HSE06, with r2SCAN's spin-orbit correction run on orthorhombic AgAlCdTe3 (space group #21), wavelength: 355, thickness: 2000, diameter: 50, bias: 3, gap: HSE06, bands: semilocal finished: computed bandgap of the photodiode absorber = 1.41 eV